DFT results

HSE06 with r²SCAN's spin-orbit shift run on WSi₂N₄/MoₓW₁₋ₓSe₂ (x = 0.5) bilayer finished: calculated energy gap of the bottom layer = 1.76 eV, calculated energy gap of the top layer = 2.73 eV
HSE06 with r²SCAN's spin-orbit shift run on WTeSe on MoTeSe finished: calculated energy gap of the bottom layer = 1.592 eV, calculated energy gap of the top layer = 1.493 eV